Calculated properties

VMo2PtTe8 [P2/m] was studied in rev-vdW-DF2 (remark: another spin order may be lower), where its total magnetic moment equals 1.56 μB per formula unit.
Within DFT-r2SCAN, Ag2MgGeS4 [P-42m, no. 111] is found to have a net magnetic moment of 0.00 μB/formula unit.
Cr2TiO8 (chromium titanium oxide) [C2/m, no. 12] was studied in r2SCAN+rVV10, where its net moment equals 0.00 μB/formula unit.
Within DFT-r2SCAN, Hf3Ti2NbN6 (hafnium titanium niobium nitride) [C2/m, no. 12] is found to have a net magnetic moment per f.u. of 0.00 μB.